At the HSE06 level, the (131) surface of orthorhombic GaSbO<sub>4</sub> (gallium antimonate) (space group #65) (top layer O, then O and GaSb, from the bulk band edges) shows a surface electron affinity χ of 5.08 eV.
At the r²SCAN level, orthorhombic Se5 Ta2 (space group #65) shows a mean atomic volume of 28.4 Å³ per atom.
According to the study of a defect (r²SCAN+rVV10, against HSE06's band edges), interstitial H in I-Cu2WS4 (space group I-42m) has a formation energy of the defect with the Fermi level at mid-gap, under growth conditions that favour it of 1.77 eV and a formation energy of interstitial H⁺ with the Fermi level at the valence band maximum of 0.60 eV.
According to r²SCAN, monoclinic La<sub>2</sub>SiO<sub>5</sub> (lanthanum oxyorthosilicate) (space group #14) has a ΔH<sub>f</sub> of -3.60 eV/atom.
At the r²SCAN level, cubic Ba1 La1 Li1 O6 Te1 (space group #216) shows a mean atomic volume of 12.8 Å³ per atom.
At the r²SCAN level, monoclinic Gd3 La1 S6 (space group #11) shows a conduction-band effective mass along b of 0.48 mₑ, a conduction-band effective mass at 11° from the normal to the (001) plane of 0.95 mₑ and a conduction-band effective mass at 11° from the a axis of 1.5 mₑ.
At the r²SCAN+rVV10 level, ZnSnP<sub>2</sub> (100) grown on cubic ZnS (100), fit 2 (remark: not checked against measurements) shows a VBO (ZnSnP<sub>2</sub> relative to ZnS) of 1.41 eV and a CBO (ZnSnP<sub>2</sub> relative to ZnS) of -0.01 eV.
According to r²SCAN+U, monoclinic In3 Mo1 O7 (space group #4) has a magnetization M of 0.09 μB per atom.
According to r²SCAN+rVV10, amorphous Si42N35H23 at 2.465 g/cm³ (remark: a learned potential made the glass) has an average Z*(H) of -0.41 e, an average Z*(N) of -2.65 e and an average Z*(Si) of 2.43 e.
At the HSE06 level, the P<sub>Ge</sub>-V<sub>Ge</sub> complex in α-quartz germania (space group #152) (remark: the host may rearrange around P_Ge–v_Ge(0); P_Ge–v_Ge can rearrange into a lower defect; v_Ge can rearrange into a lower defect) shows a binding energy of the complex ((P<sub>Ge</sub>-V<sub>Ge</sub>)[0] from P<sub>Ge</sub>[+] + V<sub>Ge</sub>[-], > 0 is attractive) of 2.05 eV.
According to r²SCAN, orthorhombic Ir1 Pt1 Si2 (space group #26) has a real part of the dielectric function at 633 nm of 12 and an absorptive part ε<sub>2</sub> of the complex permittivity for 633 nm light of 11.
At the PBEsol level, tetragonal B4 C2 Co1 Ir3 La2 (space group #134) shows a ΔH<sub>f</sub> of -0.53 eV/atom.
According to r²SCAN, tetragonal Al8 Cu4 Fe2 Mg3 Te20 (space group #121) has a largest atomic magnetic moment of 3.46 Bohr magnetons, a volume magnetization μ<sub>0M</sub> of 0.00 T and an energy by which FM order is favored over the best competing order of -371 meV per magnetic atom.
At the r²SCAN level, monoclinic Au3 In2 Pd2 (space group #12) (remark: metallic, and in good metals electrons carry most of the heat) shows a bulk/shear modulus ratio of 4.51, a v<sub>l</sub> of 3.53 km/s, a transverse wave speed c<sub>T</sub> of 1.46 km/s, a Debye sound velocity v<sub>D</sub> of 1.65 km/s, a Debye temperature T<sub>D</sub> of 189 K and a minimal lattice thermal conductivity (k<sub>min</sub>) of 0.53 W/m-K.
According to HSE06, Lu on Hf's site next to Mg on Hf's site in monoclinic HfO2 (space group P21/c) (remark: the host may rearrange around Lu_Hf–Mg_Hf(-1)) has a metastable (-/2-) thermodynamic transition level above the valence band edge of 1.85 eV and a metastable (-/2-) thermodynamic transition level below the conduction band edge of 3.84 eV.
According to r²SCAN+rVV10 with HSE06 band edges, the F<sub>O</sub> defect in triclinic C<sub>20</sub>H<sub>14</sub>N<sub>2</sub>O<sub>2</sub> (space group #2) (site 2i at 0.41 0.47 0.73, in equilibrium with the phases into which the crystal would decompose) (remark: further charges may be stable) has an energy of defect formation with the Fermi level at the gap centre of 1.65 eV.
According to r²SCAN, La2CuZn16 (space group R3m) has an ε<sub>2</sub> at 3 eV excluding the intraband (Drude) term of 12 and an ε<sub>2</sub> at 5 eV excluding the intraband (Drude) term of 6.6.
At the r²SCAN level, K3DyV2O8 (space group P-3m1) shows a number of electrons in occupied 3p states per K atom of 6.0, an occupied K 3p band center relative to the valence band maximum of -11.41 eV, a number of electrons in occupied 5d states per Dy atom of 1.2, an occupied Dy 5d band center relative to the valence band maximum of -2.54 eV, a number of electrons in occupied 3d states per V atom of 3.0 and an occupied V 3d band center relative to the valence band maximum of -2.75 eV.
According to r²SCAN, Tl2PbZnF6 (space group R-3) has an average electron effective mass of 0.90 mₑ.
According to r²SCAN, hexagonal Nd1 Os2 (space group #194) has a shear elastic modulus of 39.7 GPa, an elastic modulus (E) of 112 GPa, a Poisson's ratio of 0.41, a theoretical density of 15.5 g/cm^3, a bulk modulus (K) of 205 GPa and an A^U of 0.49.
At the r²SCAN with HSE06 band edges level, Mg on Ca's site in CaSeO4 (space group I41/a) (in equilibrium with the phases into which the crystal would decompose) (remark: further charges may be stable) shows an energy of defect formation with the Fermi level at the gap centre of 1.16 eV.
At the r²SCAN+rVV10 level, monoclinic Al1 Sb2 Sr1 (space group #15) shows a mean atomic volume of 32.3 Å³ per atom.
According to r²SCAN+U, trigonal Cd1 Np2 O9 Rb3 (space group #156) has a principal component of the electric field gradient at the cadmium site of -0.34 ×10²¹ V/m² and an asymmetry parameter of the electric field gradient at Cd of 0.07.
According to HSE06, rhombohedral Hg1 K2 Na2 P2 (space group #166) has a calculated E<sub>g</sub> of 1.68 eV.